First-principles data

Calculations on hexagonal Fe-Cd-Al-Ga compound FeCd$_{2}$Al$_{3}$Ga$_{3}$ (#189) with PBEsol yield a unit cell volume (Z = 1) of 152.7 Å³ and a volume per atom of 16.97 Å³.
Calculations on VIrNiSi3 (R3m) with HSE06 yield a cell volume V (hexagonal axes) of 254.9 Å³, a number of formula units Z of 3 and a volume per atom of 14.16 Å³.
Calculations on rhombohedral CuIn$_{4}$Sb$_{4}$S (#160) with HSE06 yield a cell volume V (hexagonal axes, Z = 3) of 947.2 Å³.
With r2SCAN, we obtain for cubic barium tantalum oxide BaTaO$_{3}$ (#221) a unit cell volume of 68.71 Å³, a number of atoms in the cell of 5 and a volume per atom of 13.74 Å³.
With r²SCAN+rVV10, we obtain for hexagonal Hf-Hg-Bi compound Hf$_{6}$HgBi$_{2}$ (#189) a cell volume V (Z = 1) of 200.9 Å³ and a volume per atom of 22.32 Å³.
With RPBE, we obtain for tetragonal ordered Ge$_{0.5}$Si$_{0.5}$S$_{2}$ (#82) a conventional cell volume of 312.1 Å³ and a number of atoms in the cell of 12.
Calculations on tetragonal In-Pt-Al compound InPtAl$_{5}$ (#123) with MACE-MPA-0 (machine-learned potential) yield a unit cell volume (7 atoms) of 128.0 Å³.
With PBEsol, we obtain for Sr2Cu2OSeF2 (P4mm) a conventional cell volume of 123.9 Å³ and a number of formula units Z of 1.
Calculations on gamma′-Ni3Al (Pm-3m) with EAM (force field) yield a unit cell volume (Z = 1) of 44.11 Å³.
With r²SCAN+rVV10, we obtain for triclinic nickel vanadium fluoride NiV$_{2}$F$_{12}$ (#2) a unit-cell volume of 176.5 Å³ and a number of atoms in the cell of 15.
Calculations on normal spinel magnesium orthotitanate with PBE yield a volume of the unit cell (56 atoms) of 604.9 Å³ and a volume per atom of 10.80 Å³.
With PET-MAD-S 1.6 (machine-learned potential), we obtain for tetragonal Lu$_{3}$O$_{4}$I (#123) a unit cell volume of 133.1 Å³ and a number of atoms in the cell of 8.